We ran PBEsol on 3C-Ag and found that its resistivity at 300 K is 1.6 μΩ cm. Experiment gives it a resistivity of 1.63 μΩ cm (293 K). We ran PBE+D3(BJ) on a sheet of ZrSnS2Se2 (space group P2/m, monoclinic) (N = 2 layers) and found that its cleavage energy is 0.39 J/m2. We ran r2SCAN+rVV10 on a sheet of SnPb3O4 (space group I4mm) (1 layer) and found that its cleavage energy is 0.42 J/m2. We ran r²SCAN on LaRh2Si (space group Cmcm) and found that its density is 8.22 g/cm³, its energy above competing phases is -30 meV/atom, its cohesive energy is 5.94 eV/atom and its states at Fermi level is 0.40 per eV per atom. When a neutral Cr vacancy in a sheet of GeCr2SiSe6 (30-atom cell, from the pure elements) is calculated with MACE-MPA-0 (machine-learned potential), the formation energy is 2.19 eV. When Na2Cd2SnAs (space group P4mm, tetragonal) is calculated with r²SCAN, the magnetic moment is 0.00 μB/atom. When LiAu2Al (space group Fm-3m, cubic) is calculated with r²SCAN, the calculated band gap is 0.00 eV. We ran r2SCAN+rVV10 on CuReO4 (space group C2/c, monoclinic) and found that its density is 7.43 g/cm³, its energy above competing phases is 40 meV/atom and its cohesive energy is 5.35 eV/atom. Experiment gives CuReO4 (phase not stated) a density of 5.7 g/cm³. When Rb2LiLuF6 (space group Fm-3m, cubic) is calculated with TASK, the calculated band gap is 9.88 eV. We ran PBE on HfZrAs3Se (space group Cmm2, orthorhombic) ((110) biaxial strain ε∥ = +3%, ordered-cell indexing) and found that its density of states within about 0.4 eV of the Fermi level is 0.222 states/eV per atom. When LaYS2 (space group P4/mmm) is calculated with PBEsol, the density is 5.383 g/cm³, the mean distance to the nearest neighbour is 2.822 Å, the mean distance from La to its 6 nearest neighbours is 2.824 Å and the mean distance from Y to its 6 nearest neighbours is 2.824 Å. We ran PET-OMat-S (machine-learned potential) on ScGaN2 (space group P3m1, trigonal) (P = 5 GPa) and found that its volume is 12.8 Å³/atom. When B2 YRh is calculated with PBEsol, the electrons' mean free path at 300 K is 22.13 nm. When collapsed tetragonal CaFe2As2 is calculated with LDA, the density of states within about 0.4 eV of the Fermi level is 0.641 states/eV per atom. When NaInO2 (space group P63/mmc) (on the lattice of CuInO2) is calculated with r²SCAN (remark: doubtful), the hole mass (harmonic mean over directions) is 2.065 m_e. When K2Ag2SnSe4 (space group Ibam) is calculated with r²SCAN, the magnetic moment is 0.00 μB/atom.